{"formula": "Bi4Pd2Ba3", "sg": "C2/m, #12", "xc": "r2SCAN+rVV10", "number of electrons in occupied 5p states per Ba atom": 6.0, "centre of gravity of the occupied Ba 5p states with respect to the Fermi energy [eV]": -13.86, "number of electrons in occupied 4d states per Pd atom": 9.5, "centre of gravity of the occupied Pd 4d states with respect to the Fermi energy [eV]": -2.72, "number of electrons in occupied 6s states per Bi atom": 1.8, "centre of gravity of the occupied Bi 6s states with respect to the Fermi energy [eV]": -10.84}
{"formula": "AuPd2Sr5", "sg": "I4/mcm, #140", "xc": "r²SCAN", "number of electrons in occupied 4d states per Pd atom": 9.7, "centre of gravity of the occupied Pd 4d states with respect to the Fermi energy [eV]": -2.84, "number of electrons in occupied 5d states per Au atom": 9.9, "centre of gravity of the occupied Au 5d states with respect to the Fermi energy [eV]": -4.39}
{"formula": "InSc3Cu3Ba3O12", "sg": "I222, #23", "xc": "r2SCAN+U", "number of electrons in occupied 5p states per Ba atom": 5.9, "VBM-referenced center of mass of the occupied Ba 5p partial DOS [eV]": -11.46, "number of electrons in occupied 3d states per Cu atom": 9.3, "VBM-referenced center of mass of the occupied Cu 3d partial DOS [eV]": -4.01, "number of electrons in occupied 3d states per Sc atom": 1.3, "VBM-referenced center of mass of the occupied Sc 3d partial DOS [eV]": -2.76}
{"formula": "Ir3Sc12Br16", "sg": "P-1, #2", "xc": "r2SCAN+rVV10", "number of electrons in occupied 3d states per Sc atom": 1.8, "centre of gravity of the occupied Sc 3d states with respect to the Fermi energy [eV]": -2.75, "number of electrons in occupied 5d states per Ir atom": 7.9, "centre of gravity of the occupied Ir 5d states with respect to the Fermi energy [eV]": -3.02, "number of electrons in occupied 4p states per Br atom": 5.4, "centre of gravity of the occupied Br 4p states with respect to the Fermi energy [eV]": -4.54}
{"formula": "Ga2MgBa", "sg": "P2_1/m, #11", "xc": "r²SCAN", "number of electrons in occupied 5p states per Ba atom": 6.0, "centre of gravity of the occupied Ba 5p states with respect to the Fermi energy [eV]": -13.77, "number of electrons in occupied 4s states per Ga atom": 1.5, "centre of gravity of the occupied Ga 4s states with respect to the Fermi energy [eV]": -5.73, "number of electrons in occupied 4p states per Ga atom": 2.8, "centre of gravity of the occupied Ga 4p states with respect to the Fermi energy [eV]": -1.83}
{"formula": "ThBaF6", "sg": "P-1, #2", "xc": "r²SCAN", "number of electrons in occupied 5p states per Ba atom": 5.9, "VBM-referenced center of mass of the occupied Ba 5p partial DOS [eV]": -8.25, "number of electrons in occupied 6d states per Th atom": 1.1, "VBM-referenced center of mass of the occupied Th 6d partial DOS [eV]": -2.26, "number of electrons in occupied 5f states per Th atom": 0.5, "VBM-referenced center of mass of the occupied Th 5f partial DOS [eV]": -1.36}
{"formula": "Yb2AlGe3", "sg": "Pnma", "xc": "r²SCAN", "number of electrons in occupied 5d states per Yb atom": 1.8, "centre of gravity of the occupied Yb 5d states with respect to the Fermi energy [eV]": -3.83, "number of electrons in occupied 4f states per Yb atom": 13.7, "centre of gravity of the occupied Yb 4f states with respect to the Fermi energy [eV]": -0.29, "number of electrons in occupied 3p states per Al atom": 1.9, "centre of gravity of the occupied Al 3p states with respect to the Fermi energy [eV]": -4.33}
{"formula": "Eu2PBr", "sg": "R-3m, #166", "xc": "r2SCAN+rVV10", "number of electrons in occupied 5d states per Eu atom": 1.4, "centre of gravity of the occupied Eu 5d states with respect to the Fermi energy [eV]": -3.57, "number of electrons in occupied 4f states per Eu atom": 6.9, "centre of gravity of the occupied Eu 4f states with respect to the Fermi energy [eV]": -0.27, "number of electrons in occupied 3p states per P atom": 3.9, "centre of gravity of the occupied P 3p states with respect to the Fermi energy [eV]": -2.28}
{"formula": "Pb3Cr2P4O16", "sg": "P2_1/c, #14", "xc": "r2SCAN+U", "number of electrons in occupied 3p states per P atom": 1.0, "VBM-referenced center of mass of the occupied P 3p partial DOS [eV]": -5.57, "number of electrons in occupied 2p states per O atom": 5.0, "VBM-referenced center of mass of the occupied O 2p partial DOS [eV]": -3.39}
{"formula": "MoAg2Te4O12", "sg": "C2/c, #15", "xc": "r²SCAN", "number of electrons in occupied 5p states per Te atom": 1.9, "VBM-referenced center of mass of the occupied Te 5p partial DOS [eV]": -4.69, "number of electrons in occupied 2p states per O atom": 4.9, "VBM-referenced center of mass of the occupied O 2p partial DOS [eV]": -3.26}
{"formula": "MoHoO4F", "sg": "P2_1/c, #14", "xc": "r²SCAN", "number of electrons in occupied 5d states per Ho atom": 1.1, "VBM-referenced center of mass of the occupied Ho 5d partial DOS [eV]": -3.01, "number of electrons in occupied 4d states per Mo atom": 3.4, "VBM-referenced center of mass of the occupied Mo 4d partial DOS [eV]": -3.67, "number of electrons in occupied 2p states per O atom": 4.7, "VBM-referenced center of mass of the occupied O 2p partial DOS [eV]": -1.94}
{"formula": "Ga3Zn4La2Ge", "sg": "P-4m2, #115", "xc": "r²SCAN", "number of electrons in occupied 5d states per La atom": 2.4, "centre of gravity of the occupied La 5d states with respect to the Fermi energy [eV]": -2.45, "number of electrons in occupied 4f states per La atom": 0.2, "centre of gravity of the occupied La 4f states with respect to the Fermi energy [eV]": -1.58, "number of electrons in occupied 3d states per Zn atom": 9.9, "centre of gravity of the occupied Zn 3d states with respect to the Fermi energy [eV]": -7.63}
{"formula": "Bi2PtPd8", "sg": "Immm, #71", "xc": "r²SCAN", "number of electrons in occupied 4d states per Pd atom": 9.3, "centre of gravity of the occupied Pd 4d states with respect to the Fermi energy [eV]": -2.64, "number of electrons in occupied 5d states per Pt atom": 9.1, "centre of gravity of the occupied Pt 5d states with respect to the Fermi energy [eV]": -2.63, "number of electrons in occupied 6s states per Bi atom": 1.7, "centre of gravity of the occupied Bi 6s states with respect to the Fermi energy [eV]": -11.43}
{"formula": "SnPt4Sb3", "sg": "Pmm2, #25", "xc": "r²SCAN", "number of electrons in occupied 5s states per Sb atom": 1.7, "centre of gravity of the occupied Sb 5s states with respect to the Fermi energy [eV]": -9.88, "number of electrons in occupied 5p states per Sb atom": 3.2, "centre of gravity of the occupied Sb 5p states with respect to the Fermi energy [eV]": -4.28}
{"formula": "BiCdBa2P", "sg": "P2_1/m, #11", "xc": "r2SCAN+rVV10", "number of electrons in occupied 5p states per Ba atom": 6.0, "VBM-referenced center of mass of the occupied Ba 5p partial DOS [eV]": -13.60, "number of electrons in occupied 4d states per Cd atom": 10, "VBM-referenced center of mass of the occupied Cd 4d partial DOS [eV]": -9.03, "number of electrons in occupied 6s states per Bi atom": 1.9, "VBM-referenced center of mass of the occupied Bi 6s partial DOS [eV]": -10.42}
{"formula": "Pd3Bi2O8", "sg": "C2/m, #12", "xc": "r²SCAN", "number of electrons in occupied 2p states per O atom": 4.9, "VBM-referenced center of mass of the occupied O 2p partial DOS [eV]": -4.12}
{"formula": "Pb3Pt2RhEuLa2", "sg": "Amm2, #38", "xc": "r²SCAN", "number of electrons in occupied 6s states per Pb atom": 1.5, "centre of gravity of the occupied Pb 6s states with respect to the Fermi energy [eV]": -8.88, "number of electrons in occupied 6p states per Pb atom": 2.6, "centre of gravity of the occupied Pb 6p states with respect to the Fermi energy [eV]": -2.51}
{"formula": "Ir4La2Sb3As", "sg": "P-4m2, #115", "xc": "r²SCAN", "number of electrons in occupied 5d states per La atom": 2.3, "centre of gravity of the occupied La 5d states with respect to the Fermi energy [eV]": -2.70, "number of electrons in occupied 4f states per La atom": 0.2, "centre of gravity of the occupied La 4f states with respect to the Fermi energy [eV]": -1.88, "number of electrons in occupied 5d states per Ir atom": 8.1, "centre of gravity of the occupied Ir 5d states with respect to the Fermi energy [eV]": -3.08}
{"formula": "Ca2PtGeSi2", "sg": "Fmmm", "xc": "r²SCAN", "number of electrons in occupied 3p states per Si atom": 3.3, "centre of gravity of the occupied Si 3p states with respect to the Fermi energy [eV]": -3.07}
{"formula": "TlAuS2", "sg": "P4/mbm", "xc": "r2SCAN+rVV10", "number of electrons in occupied 6s states per Tl atom": 1.9, "centre of gravity of the occupied Tl 6s states with respect to the Fermi energy [eV]": -4.91, "number of electrons in occupied 6p states per Tl atom": 1.0, "number of electrons in occupied 5d states per Au atom": 9.1, "centre of gravity of the occupied Au 5d states with respect to the Fermi energy [eV]": -5.39, "number of electrons in occupied 3p states per S atom": 4.5}
{"formula": "AlGa3Ti5", "sg": "P6_3/mcm, #193", "xc": "r²SCAN", "number of electrons in occupied 3p states per Al atom": 2.2, "centre of gravity of the occupied Al 3p states with respect to the Fermi energy [eV]": -3.79}
{"formula": "Pt2Pd4Mg", "sg": "C2/m, #12", "xc": "r²SCAN", "number of electrons in occupied 4d states per Pd atom": 9.4, "centre of gravity of the occupied Pd 4d states with respect to the Fermi energy [eV]": -2.61, "number of electrons in occupied 5d states per Pt atom": 9.0, "centre of gravity of the occupied Pt 5d states with respect to the Fermi energy [eV]": -3.01}
{"formula": "Sn2KSe4", "sg": "Cm, #8", "xc": "r2SCAN+rVV10", "number of electrons in occupied 3p states per K atom": 6.0, "VBM-referenced center of mass of the occupied K 3p partial DOS [eV]": -13.19, "number of electrons in occupied 5s states per Sn atom": 1.4, "VBM-referenced center of mass of the occupied Sn 5s partial DOS [eV]": -7.12, "number of electrons in occupied 5p states per Sn atom": 2.0, "number of electrons in occupied 4p states per Se atom": 4.6}
{"formula": "InFeMn7Nb3", "sg": "P3m1, #156", "xc": "r²SCAN", "number of electrons in occupied 5s states per In atom": 1.2, "centre of gravity of the occupied In 5s states with respect to the Fermi energy [eV]": -6.73, "number of electrons in occupied 5p states per In atom": 2.7, "centre of gravity of the occupied In 5p states with respect to the Fermi energy [eV]": -3.32}
{"formula": "Ba3Pb5", "sg": "Cmcm", "xc": "r²SCAN", "number of electrons in occupied 5p states per Ba atom": 5.9, "centre of gravity of the occupied Ba 5p states with respect to the Fermi energy [eV]": -14.24, "number of electrons in occupied 6s states per Pb atom": 1.7, "centre of gravity of the occupied Pb 6s states with respect to the Fermi energy [eV]": -8.42, "number of electrons in occupied 6p states per Pb atom": 3.0, "centre of gravity of the occupied Pb 6p states with respect to the Fermi energy [eV]": -1.90}
{"formula": "BaIrF6", "sg": "R-3", "xc": "r²SCAN", "number of electrons in occupied 5p states per Ba atom": 6.0, "VBM-referenced center of mass of the occupied Ba 5p partial DOS [eV]": -11.47, "number of electrons in occupied 5d states per Ir atom": 6.4, "VBM-referenced center of mass of the occupied Ir 5d partial DOS [eV]": -3.31, "number of electrons in occupied 2p states per F atom": 5.6, "VBM-referenced center of mass of the occupied F 2p partial DOS [eV]": -4.56}
{"formula": "NiCo2La8", "sg": "Cm, #8", "xc": "r²SCAN", "number of electrons in occupied 5d states per La atom": 2.3, "centre of gravity of the occupied La 5d states with respect to the Fermi energy [eV]": -1.41, "number of electrons in occupied 4f states per La atom": 0.2, "centre of gravity of the occupied La 4f states with respect to the Fermi energy [eV]": -1.32, "number of electrons in occupied 3d states per Co atom": 7.9, "centre of gravity of the occupied Co 3d states with respect to the Fermi energy [eV]": -1.66}
{"formula": "C15H11N3O6", "sg": "P-1, #2", "xc": "r2SCAN+rVV10", "number of electrons in occupied 2p states per N atom": 3.0, "VBM-referenced center of mass of the occupied N 2p partial DOS [eV]": -6.57}
{"formula": "Rb2U2ZrSe6", "sg": "C2/m", "xc": "r2SCAN+rVV10", "number of electrons in occupied 4p states per Se atom": 4.6, "centre of gravity of the occupied Se 4p states with respect to the Fermi energy [eV]": -3.46}
{"formula": "In3FeY8", "sg": "P6_3mc, #186", "xc": "r²SCAN", "number of electrons in occupied 4d states per Y atom": 2.0, "centre of gravity of the occupied Y 4d states with respect to the Fermi energy [eV]": -1.32, "number of electrons in occupied 3d states per Fe atom": 6.7, "centre of gravity of the occupied Fe 3d states with respect to the Fermi energy [eV]": -2.11, "number of electrons in occupied 5s states per In atom": 1.2, "centre of gravity of the occupied In 5s states with respect to the Fermi energy [eV]": -5.72}
{"formula": "YBO3", "sg": "Pnma, #62", "xc": "r²SCAN", "number of electrons in occupied 4d states per Y atom": 1.1, "VBM-referenced center of mass of the occupied Y 4d partial DOS [eV]": -3.17, "number of electrons in occupied 2p states per B atom": 1.0, "VBM-referenced center of mass of the occupied B 2p partial DOS [eV]": -4.39, "number of electrons in occupied 2p states per O atom": 4.9, "VBM-referenced center of mass of the occupied O 2p partial DOS [eV]": -2.67}
{"formula": "SnAu2Sc3", "sg": "Cmmm, #65", "xc": "r²SCAN", "number of electrons in occupied 5p states per Sn atom": 3.3, "centre of gravity of the occupied Sn 5p states with respect to the Fermi energy [eV]": -3.08}